DFT results

r2SCAN+rVV10 run on MgHfO3 (magnesium hafnate) (R3c) finished: cell volume V (hexagonal axes) = 338.1 Å³, number of atoms in the cell = 30, volume per atom = 11.27 Å³
r2SCAN meta-GGA run on Tl2Sc3Zr2N4 (P-3m1) finished: cell volume V = 162.6 Å³, number of atoms in the cell = 11
vdW-DF3-opt1 run on InY2Ag (P4/mmm) finished: cell volume V (4 atoms) = 97.30 Å³
GGA-PBEsol run on Pb4Se3Te (R-3m) finished: cell volume V (hexagonal axes, 24 atoms) = 710.3 Å³, volume per atom = 29.60 Å³
GGA-PBEsol run on PtPd5 (C2/m) finished: cell volume V (Z = 2) = 175.7 Å³, volume per atom = 14.64 Å³
r2SCAN meta-GGA run on L12 Pd3Pt (Pm-3m) finished: cell volume V (4 atoms) = 60.03 Å³
DFT-LDA run on CdHgO2 (R-3m) finished: cell volume V (hexagonal axes) = 186.1 Å³, number of atoms in the cell = 12
r2SCAN meta-GGA run on LiCa2Al (Fm-3m) finished: cell volume V (16 atoms) = 442.1 Å³
r2SCAN meta-GGA run on TiGeSb (P4/nmm) finished: cell volume V (Z = 2) = 112.9 Å³
GGA-PBEsol run on YMnCo4 (F-43m) finished: cell volume V (24 atoms) = 319.7 Å³
r2SCAN+rVV10 run on CoGaSb2 (P-1) finished: cell volume V = 339.8 Å³, number of formula units Z = 4
GGA-PBEsol run on Ge7Sn (Pmn21) finished: cell volume V = 387.7 Å³, number of formula units Z = 2
r2SCAN meta-GGA run on YScRhZn (F-43m) finished: cell volume V (Z = 4) = 309.3 Å³, volume per atom = 19.33 Å³
Stillinger-Weber (force field) run on CdS (cadmium sulfide) (P63mc) finished: cell volume V (16 atoms) = 397.2 Å³
MACE-MPA-0 (machine-learned potential) run on SrAu2O2 (I41/amd) finished: cell volume V = 351.1 Å³, number of atoms in the cell = 20
rVV10 run on TiAs2O6Br2 (P-3) finished: cell volume V (Z = 1) = 188.6 Å³
r2SCAN meta-GGA run on CdSnTe2 (P4/mmm) finished: cell volume V (Z = 1) = 120.0 Å³, volume per atom = 29.99 Å³
GGA-PBEsol run on Y2PaCo2 (C2/c) finished: cell volume V = 407.6 Å³, number of formula units Z = 4, volume per atom = 20.38 Å³
r2SCAN+D3(BJ) run on CsGaAsH (P3m1) finished: cell volume V (Z = 1) = 97.08 Å³
r2SCAN+rVV10 run on LaPS4 (Pnnm) finished: cell volume V = 583.7 Å³, number of atoms in the cell = 24
DFT-LDA run on Be2SnSiN4 (I-4) finished: cell volume V = 150.1 Å³, number of atoms in the cell = 16
PET-OMAD-S (machine-learned potential) run on Heusler ScPd2In (Fm-3m) finished: cell volume V = 272.4 Å³, number of formula units Z = 4
rev-vdW-DF2 run on VTa2C3 (P-3m1) finished: cell volume V (12 atoms) = 124.8 Å³, volume per atom = 10.40 Å³
r2SCAN+rVV10 run on Bi2Sn2S5 (P-3m1) finished: cell volume V (9 atoms) = 227.9 Å³